Calculated properties

compound  symmetry  system  functional  core-level binding energy referenced to the VBM [eV]
Cu2Ga2SeS3  C2  Se 3d5/2 core level  HSE06  53.33